{"compound": "Fr2ReBr6", "space_group": "Fm-3m", "method": "r2SCAN+rVV10", "net moment [μB/atom]": 0.00}
{"compound": "NiMn2N2", "space_group": "I4/mmm", "method": "DFT (r2SCAN)", "net moment [μB/atom]": 0.03}
{"compound": "MnNi3Co2", "space_group": "Amm2", "method": "DFT (r2SCAN)", "net moment [μB/atom]": 1.53}
{"compound": "RbCuZrS3", "space_group": "P21/m", "method": "DFT (r2SCAN)", "net moment [μB/atom]": 0.00}
{"compound": "Rb2LiCuCl6", "space_group": "Fm-3m", "method": "DFT (r2SCAN)", "net moment [μB/atom]": 0.00}
{"compound": "TlCu2MoCl8", "space_group": "P-1", "method": "r2SCAN+U+rVV10", "net moment [μB/atom]": 0.00}
{"compound": "Pb2Mn2S3Te", "space_group": "Pm", "method": "HSEsol", "net moment [μB/atom]": 0.00}
{"compound": "MnBi2O6", "space_group": "P-31m", "method": "r2SCAN+SOC", "net moment [μB/atom]": 0.33}
{"compound": "KPbPu2Br8", "space_group": "P2/m", "method": "r2SCAN+rVV10", "net moment [μB/atom]": 0.92}
{"compound": "HgMn3O7", "space_group": "R-3", "method": "r2SCAN+U", "net moment [μB/atom]": 0.82}
{"compound": "TiVSb", "space_group": "Pnma", "method": "DFT (r2SCAN)", "net moment [μB/atom]": 0.00}
{"compound": "TiAsTe", "space_group": "Immm", "method": "DFT (r2SCAN)", "net moment [μB/atom]": 0.00}
{"compound": "MnNi3Al4", "space_group": "Cmmm", "method": "DFT (r2SCAN)", "net moment [μB/atom]": 0.00}
{"compound": "LaCeY6Ag4", "space_group": "I4/mmm", "method": "DFT (LDA)", "net moment [μB/atom]": 0.00}
{"compound": "CoPt6In", "space_group": "P4/mmm", "method": "DFT (r2SCAN)", "net moment [μB/atom]": 0.45}
{"compound": "NbMnCoGa", "space_group": "I-4m2", "method": "DFT (r2SCAN)", "net moment [μB/atom]": 0.00}
{"compound": "Rb3Np2O5F2", "space_group": "Cmmm", "method": "r2SCAN+U", "net moment [μB/atom]": 0.00}
{"compound": "Sr3RuFe2O9", "space_group": "P4/mmm", "method": "DFT (r2SCAN)", "net moment [μB/atom]": 0.72}
{"compound": "Cu4Te5Se", "space_group": "Pmmn", "method": "DFT (r2SCAN)", "net moment [μB/atom]": 0.00}
{"compound": "NbPSe", "space_group": "Immm", "method": "DFT (r2SCAN)", "net moment [μB/atom]": 0.00}
{"compound": "MnFeCo2Si2", "space_group": "P21/c", "system": "2:2 superlattice", "method": "DFT (PBEsol)", "net moment [μB/atom]": 0.93}
{"compound": "Mg4NiO4(OH)2", "space_group": "P-3m1", "method": "r2SCAN+U+rVV10", "remark": "the magnetic order is undecided", "net moment [μB/atom]": 0.15}
{"compound": "MgPd4Pt35", "space_group": "I4/m", "method": "DFT (r2SCAN)", "net moment [μB/atom]": 0.00}
{"compound": "Rb3CdMn2Cl9", "space_group": "P-3m1", "method": "r2SCAN+U+rVV10", "net moment [μB/atom]": 0.00}
{"compound": "Zr4N5", "space_group": "C2/m", "method": "DFT (r2SCAN)", "net moment [μB/atom]": 0.00}
{"compound": "NiRhPtZn", "space_group": "I-4m2", "method": "DFT (r2SCAN)", "net moment [μB/atom]": 0.44}
{"compound": "IrAu2", "space_group": "I4/mmm", "method": "r2SCAN+SOC", "net moment [μB/atom]": 0.20}
{"compound": "Ti3NbZn2", "space_group": "Cmmm", "method": "DFT (r2SCAN)", "net moment [μB/atom]": 0.01}
{"compound": "RbGdMgTe3", "space_group": "Cmcm", "method": "r2SCAN+rVV10", "net moment [μB/atom]": 0.00}
{"compound": "Fr4VS4", "space_group": "P42/nmc", "method": "r2SCAN+rVV10", "net moment [μB/atom]": 0.11}
{"compound": "CuS2", "space_group": "Pa-3", "method": "DFT (r2SCAN)", "net moment [μB/atom]": 0.00}
{"compound": "CdTi8Sn7F48", "space_group": "Fm-3m", "method": "PBE0", "net moment [μB/atom]": 0.00}